DFT results

formula & space group & functional & remark & result \\
\hline
cubic BaTiO3 & Pm-3m & PET-OMAD-S (machine-learned potential) & - & unit cell volume 62.79 Å³; number of formula units Z 1; volume per atom 12.56 Å³ \\
LaOBr & P4/nmm & r2SCAN+D3 & - & unit cell volume (6 atoms) 127.7 Å³; volume per atom 21.28 Å³ \\
HfSi3O8 & Fmm2 & DFT (PBE) & - & unit cell volume 987.5 Å³; number of formula units Z 4; volume per atom 20.57 Å³ \\
Sr2AuAl & Amm2 & DFT (r2SCAN) & - & unit cell volume (Z = 2) 254.0 Å³ \\
InGaSeTe & P3m1 & r2SCAN+D3(BJ) & - & unit cell volume (8 atoms) 240.6 Å³; volume per atom 30.07 Å³ \\
AgCo2Al3 & P4/mmm & WC & - & unit cell volume (Z = 1) 77.69 Å³ \\
Cu6ZnO8 & Fm-3m & DFT (r2SCAN) & - & unit cell volume 732.0 Å³; number of formula units Z 4; volume per atom 12.20 Å³ \\
Mg4CdSe5 & R3m & DFT (PBE) & - & unit cell volume (hexagonal axes) 824.2 Å³; number of atoms in the cell 30; volume per atom 27.47 Å³ \\
Nb5Mo & Cmmm & PET-OMat-S (machine-learned potential) & - & unit cell volume (Z = 2) 213.8 Å³ \\
MgNiFe4O8 & R3m & DFT (r2SCAN) & not the ground state & unit cell volume (hexagonal axes, 42 atoms) 447.7 Å³; volume per atom 10.66 Å³ \\
Ta3SeS8 & P21/m & vdW-DF-cx & - & unit cell volume 443.5 Å³; number of atoms in the cell 24 \\
Ni3Al & I4/mmm & hybrid DFT (HSE06) & - & unit cell volume 88.01 Å³; number of atoms in the cell 8; volume per atom 11.00 Å³ \\
ZrAgGa & P-62m & DFT (PBEsol) & - & unit cell volume 162.5 Å³; number of formula units Z 3; volume per atom 18.06 Å³ \\
Bi2IrTe5 & I4/mmm & r2SCAN+rVV10 & - & unit cell volume 468.0 Å³; number of atoms in the cell 16 \\
Pt5Ag3 & R-3m & PET-MAD-S 1.6 (machine-learned potential) & - & unit cell volume (hexagonal axes) 382.1 Å³; number of formula units Z 3 \\
Mg11HgAs8 & C2 & r2SCANh & - & unit cell volume 1898 Å³; number of atoms in the cell 80 \\